Simulation summary

compound  symmetry  functional  tuned amount of Fock exchange in the short range [%]  position variance ⟨r²⟩ − ⟨r⟩² of the tuning Wannier function [Å²]
Ca3AlAs3  Pnma  an optimally tuned hybrid (PBE-based)  32.7  3.20
ordered Sc0.25Ga0.75N  Cm  an optimally tuned hybrid (PBE-based)  19.9  1.66
ScGaO3  P63cm  an optimally tuned hybrid (PBE-based)  26.8  1.09
α-lanthanum metaborate  -  an optimally tuned hybrid (PBE-based)  33.5  0.98